First-principles data

With r²SCAN+D3(BJ), we obtain for HfSeH2 [No. 166] a unit-cell volume (hexagonal axes, Z = 6) of 304.8 Å³ and a volume per atom of 12.70 Å³. With DFT-LDA, we obtain for In2ScGaAl4N8 [Cm] a unit-cell volume of 383.2 Å³, a number of formula units Z of 2 and a volume per atom of 11.98 Å³.